DFT results

With HISS+SOC, we obtain for La₂GaAl₂Ge in P-6m2 a cell volume V of 143.1 Å³, a number of atoms in the cell of 6 and a volume per atom of 23.85 Å³.
Calculations on Ba₃ZrHf₂O₉ in P-3m1 with MACE-MPA-0 (machine-learned potential) yield a cell volume V (Z = 1) of 225.8 Å³ and a volume per atom of 15.05 Å³.
Calculations on β-GaS in P63/mmc with rVV10 yield a cell volume V (8 atoms) of 179.5 Å³ and a volume per atom of 22.44 Å³.
Calculations on Pt₅Ni in P-62m with PBEsol yield a cell volume V of 86.85 Å³ and a number of formula units Z of 1.